First-principles data

| formula | space group | system | experimental value | theory | result |
|---|---|---|---|---|---|
| Y3ScC2Te2 | P3m1 | - | - | DFT (r2SCAN) | hull distance 38 meV atom⁻¹; cohesive energy of the solid 5.58 eV atom⁻¹; density of states at the Fermi energy 0.12 per eV per atom; Sommerfeld parameter γ from the bare DOS at E_F 2.24 mJ/(mol K²); theoretical density 5.73 g/cc; ΔH_f (incl. SOC) -1.053 eV atom⁻¹ |
| NbO | Pm-3m | +2.25% shear strain between [001] and [110] | unstrained NbO (ordered defect NaCl, Pm-3m): Sommerfeld coefficient 2.48 mJ/(mol K²) | PBEsol+DMFT | Sommerfeld coefficient γ 2.536 mJ/(mol K²) |
| Al6Zn2Ag3 | R-3m, no. 166 | - | - | DFT (r2SCAN) | hull distance 35 meV atom⁻¹; cohesive energy of the solid 3.00 eV atom⁻¹; density of states at the Fermi energy 0.31 per eV per atom; Sommerfeld parameter γ from the bare DOS at E_F 8.0 mJ/(mol K²); theoretical density 5.80 g/cc |
| Fe2BaSi2 | I4/mmm, no. 139 | - | - | PBEsol+DMFT | Sommerfeld coefficient γ 11.070 mJ/(mol K²) |
| CrMgF4 | C2/c, no. 15 | - | - | r2SCAN+U | isochoric molar heat capacity at 50 K 19.2 J/(mol K); isochoric molar heat capacity at 100 K 54.6 J/(mol K); isochoric molar heat capacity at 200 K 102.6 J/(mol K); isochoric molar heat capacity at 298 K 123.6 J/(mol K); isochoric molar heat capacity at 600 K 142.2 J/(mol K); isochoric molar heat capacity at 1000 K 147.0 J/(mol K) |
| Sc5Ge2Sb2 | Cmce, no. 64 | - | - | DFT (r2SCAN) | hull distance 0.0 meV atom⁻¹; cohesive energy of the solid 4.69 eV atom⁻¹; density of states at the Fermi energy 0.76 per eV per atom; Sommerfeld parameter γ from the bare DOS at E_F 16.20 mJ/(mol K²); theoretical density 5.15 g/cc; ΔH_f (incl. SOC) -1.029 eV atom⁻¹ |
| PdRu6Nb5 | Immm, no. 71 | - | - | DFT (r2SCAN) | hull distance 46 meV atom⁻¹; cohesive energy of the solid 6.44 eV atom⁻¹; density of states at the Fermi energy 0.72 per eV per atom; Sommerfeld parameter γ from the bare DOS at E_F 20.3 mJ/(mol K²); theoretical density 10.47 g/cc |
| Ga2PdY8 | C2/m, no. 12 | - | - | DFT (r2SCAN) | hull distance 82 meV atom⁻¹; cohesive energy of the solid 4.28 eV atom⁻¹; density of states at the Fermi energy 0.75 per eV per atom; Sommerfeld parameter γ from the bare DOS at E_F 19.4 mJ/(mol K²); theoretical density 5.31 g/cc |
| hexagonal Dy(OH)3 | P63/m | - | - | DFT (r2SCAN) | isochoric molar heat capacity at 50 K 14.0 J/(mol K); isochoric molar heat capacity at 100 K 40.6 J/(mol K); isochoric molar heat capacity at 200 K 84.0 J/(mol K); isochoric molar heat capacity at 298 K 108.5 J/(mol K); isochoric molar heat capacity at 600 K 136.5 J/(mol K); isochoric molar heat capacity at 1000 K 147.7 J/(mol K) |
| Fe9W2Hf | R-3m, no. 166 | - | - | DFT (r2SCAN) | hull distance 139 meV atom⁻¹; cohesive energy of the solid 5.28 eV atom⁻¹; density of states at the Fermi energy 0.57 per eV per atom; Sommerfeld parameter γ from the bare DOS at E_F 16.0 mJ/(mol K²); theoretical density 11.06 g/cc; ΔH_f (incl. SOC) 0.075 eV atom⁻¹ |
| InZnON | Pca21, no. 29 | - | - | DFT (r2SCAN) | vibrational entropy S_vib at T = 50 K 7.6 J/(mol K); vibrational entropy S_vib at T = 100 K 26.4 J/(mol K); vibrational entropy S_vib at T = 200 K 61.6 J/(mol K); vibrational entropy S_vib at T = 298 K 90.4 J/(mol K); vibrational entropy S_vib at T = 600 K 151.6 J/(mol K); vibrational entropy S_vib at T = 1000 K 200.4 J/(mol K) |
| barium vanadium sulfide (BaVS3) | Pm-3m, no. 221 | - | - | PBEsol+DMFT | Sommerfeld coefficient γ 9.725 mJ/(mol K²) |
| Sn4Cu2Ba3 | C2/m, no. 12 | - | - | DFT (r2SCAN) | hull distance 40 meV atom⁻¹; cohesive energy of the solid 3.56 eV atom⁻¹; density of states at the Fermi energy 0.61 per eV per atom; Sommerfeld parameter γ from the bare DOS at E_F 12.87 mJ/(mol K²); theoretical density 5.85 g/cc; ΔH_f (incl. SOC) -0.571 eV atom⁻¹ |
| Ir2YBa3O9 | P63/mmc, no. 194 | - | - | DFT (r2SCAN) | vibrational entropy S_vib at T = 50 K 40 J/(mol K); vibrational entropy S_vib at T = 100 K 122 J/(mol K); vibrational entropy S_vib at T = 200 K 267 J/(mol K); vibrational entropy S_vib at T = 298 K 381 J/(mol K); vibrational entropy S_vib at T = 600 K 615 J/(mol K); vibrational entropy S_vib at T = 1000 K 800 J/(mol K) |
| Pt2InSn | Pmmn | - | - | DFT (r2SCAN) | hull distance 0.0 meV atom⁻¹; cohesive energy of the solid 4.88 eV atom⁻¹; density of states at the Fermi energy 0.34 per eV per atom; Sommerfeld parameter γ from the bare DOS at E_F 3.20 mJ/(mol K²); theoretical density 12.76 g/cc; ΔH_f (incl. SOC) -0.591 eV atom⁻¹ |
| Fe2WTi3 | P4/mmm, no. 123 | - | - | PBEsol+DMFT | Sommerfeld coefficient γ 10.698 mJ/(mol K²) |
| sodium metaborate (NaBO2) | R-3c, no. 167 | - | heat capacity 65.94 J/(mol K) (298 K) | DFT (r2SCAN) | isochoric molar heat capacity at 50 K 12.0 J/(mol K); isochoric molar heat capacity at 100 K 32.0 J/(mol K); isochoric molar heat capacity at 200 K 52.4 J/(mol K); isochoric molar heat capacity at 298 K 64.4 J/(mol K); isochoric molar heat capacity at 600 K 83.6 J/(mol K); isochoric molar heat capacity at 1000 K 92.8 J/(mol K) |
| V2AgO6 | P-1, no. 2 | - | - | DFT (r2SCAN) | isochoric molar heat capacity at 50 K 23.4 J/(mol K); isochoric molar heat capacity at 100 K 68.4 J/(mol K); isochoric molar heat capacity at 200 K 132.3 J/(mol K); isochoric molar heat capacity at 298 K 166.5 J/(mol K); isochoric molar heat capacity at 600 K 205.2 J/(mol K); isochoric molar heat capacity at 1000 K 216.9 J/(mol K) |
| LaSe2F | Imma, no. 74 | - | - | DFT (r2SCAN) | hull distance 91 meV atom⁻¹; cohesive energy of the solid 4.89 eV atom⁻¹; density of states at the Fermi energy 0.10 per eV per atom; Sommerfeld parameter γ from the bare DOS at E_F 0.92 mJ/(mol K²); theoretical density 5.71 g/cc |
| Sc6Sn2O | P-3m1 | - | - | DFT (r2SCAN) | isochoric molar heat capacity at 50 K 50.4 J/(mol K); isochoric molar heat capacity at 100 K 129.6 J/(mol K); isochoric molar heat capacity at 200 K 189.9 J/(mol K); isochoric molar heat capacity at 298 K 207.9 J/(mol K); isochoric molar heat capacity at 600 K 219.6 J/(mol K); isochoric molar heat capacity at 1000 K 223.2 J/(mol K) |
| ScCo5 | F-43m | - | - | DFT (r2SCAN) | hull distance 46 meV atom⁻¹; cohesive energy of the solid 4.70 eV atom⁻¹; density of states at the Fermi energy 0.87 per eV per atom; Sommerfeld parameter γ from the bare DOS at E_F 12.24 mJ/(mol K²); theoretical density 7.50 g/cc |
| Ga2MgGeO6 | C2/c, no. 15 | - | - | DFT (r2SCAN) | isochoric molar heat capacity at 50 K 25 J/(mol K); isochoric molar heat capacity at 100 K 72 J/(mol K); isochoric molar heat capacity at 200 K 143 J/(mol K); isochoric molar heat capacity at 298 K 183 J/(mol K); isochoric molar heat capacity at 600 K 228 J/(mol K); isochoric molar heat capacity at 1000 K 241 J/(mol K) |
| IrRhV2 | P4/mmm, no. 123 | - | - | DFT (r2SCAN) | hull distance 41 meV atom⁻¹; cohesive energy of the solid 5.97 eV atom⁻¹; density of states at the Fermi energy 0.82 per eV per atom; Sommerfeld parameter γ from the bare DOS at E_F 7.76 mJ/(mol K²); theoretical density 12.14 g/cc; ΔH_f (incl. SOC) -0.489 eV atom⁻¹ |
| Cr2SbTe6 | P-31m, no. 162 | - | - | r2SCAN+rVV10 | hull distance 23 meV atom⁻¹; cohesive energy of the solid 3.08 eV atom⁻¹; density of states at the Fermi energy 0.38 per eV per atom; Sommerfeld parameter γ from the bare DOS at E_F 8.01 mJ/(mol K²); theoretical density 6.61 g/cc; ΔH_f (incl. SOC) -0.269 eV atom⁻¹ |